DFT results

Calculations on K3ZnFe2F9 [C2] with r²SCAN+U yield a formation energy of -2.81 eV/atom.

Calculations on Sr2AlAsO6 [P63mc] with r2SCAN meta-GGA yield a formation energy of -2.68 eV/atom.

Calculations on Ti2FePtNi4Pd4 [P1] with DFT (PBEsol) yield a formation energy of -0.41 eV/atom.

Calculations on La2CoRhGe4 [Amm2] with r2SCAN meta-GGA yield a formation energy of -0.79 eV/atom.